{"formula": "Cs2 F6 K1 Mn1", "sg": "Fm-3m, cubic", "xc": "DFT (PBE)", "theoretical energy gap [eV]": 0.40}
{"formula": "Cd8SeS3Te4", "sg": "C2", "xc": "r²SCANh", "theoretical energy gap [eV]": 1.65}
{"formula": "CuB0.125In0.875S2", "sg": "I-42d, tetragonal", "case": "random substitutional alloy", "xc": "HSE06 hybrid DFT", "theoretical energy gap [eV]": 1.39}
{"formula": "B3 F11 N2 O2", "sg": "C2, monoclinic", "xc": "HSE06 hybrid DFT", "theoretical energy gap [eV]": 5.09}
{"formula": "Cl4 Np2 O5", "sg": "P-1, triclinic", "xc": "HSE06 hybrid DFT", "theoretical energy gap [eV]": 2.22}
{"formula": "Ag1 Al1 As2 Na2", "sg": "Ibam, orthorhombic", "xc": "HSE06 hybrid DFT", "theoretical energy gap [eV]": 1.12}
{"formula": "O1 P1 Sm1 Zn1", "sg": "R-3m, rhombohedral", "xc": "DD-r²SCANH", "remark": "4f levels left out", "theoretical energy gap [eV]": 2.19}
{"formula": "Cd1 Cu1 H6 Ir1", "sg": "C2, monoclinic", "xc": "r2SCAN meta-GGA", "theoretical energy gap [eV]": 1.04}
{"formula": "Cu1 La2", "sg": "Cmcm, orthorhombic", "xc": "r2SCAN meta-GGA", "theoretical energy gap [eV]": 0.00}
{"formula": "Br6 Li1 Na1 V1", "sg": "C2, monoclinic", "xc": "r²SCAN+U+rVV10", "theoretical energy gap [eV]": 0.45}
{"formula": "Ni1 P4 Si3", "sg": "I-42m, tetragonal", "xc": "HSE06 hybrid DFT", "theoretical energy gap [eV]": 0.91}
{"formula": "Be1 Mg5 S1 Se5", "sg": "R3, rhombohedral", "xc": "RS-DDH", "theoretical energy gap [eV]": 4.29}